Simulation summary

CaSnP₂Se₆ [No. 7] by r²SCAN => unit-cell volume (Z = 4) 1042 Å³
C₁₃H₄F₅N [No. 2] by r2SCAN+rVV10 => cell volume (46 atoms) 478.4 Å³, volume per atom 10.40 Å³
ordered In₀.₈Ga₀.₂P₀.₂As₀.₈ [No. 44] by AM05 => cell volume V 532.8 Å³, number of atoms in the cell 20, volume per atom 26.64 Å³
Nb2SiO [P4/mmm] by r²SCAN => unit cell volume 58.88 Å³, number of formula units Z 1
Ni₂AuCd [No. 123] by OFR2 => volume of the conventional unit cell (4 atoms) 56.13 Å³, volume per atom 14.03 Å³
CuNi₁₅Th₁₆N₃₂ [No. 87] by r²SCAN => unit cell volume (Z = 2) 1641 Å³
Y₃MnAl₃Pb₂ [No. 189] by r²SCAN => unit cell volume 204.7 Å³, number of formula units Z 1
Hf₄GeP [No. 124] by r²SCAN => volume of the unit cell 220.8 Å³, number of atoms in the cell 12, volume per atom 18.40 Å³
Ca₃MoO₆ [No. 148] by r²SCAN => conventional cell volume (hexagonal axes) 827.4 Å³, number of atoms in the cell 60
CoSnF₆ [No. 148] by r²SCAN => cell volume (hexagonal axes) 320.0 Å³, number of atoms in the cell 24, volume per atom 13.33 Å³
SrTl [Pm-3m] by r²SCAN => cell volume V (2 atoms) 67.16 Å³
ordered WS₀.₅Se₁.₅ [No. 156] by PET-OMat-S+D3(BJ) (machine-learned potential) => volume of the unit cell (6 atoms) 116.2 Å³, volume per atom 19.36 Å³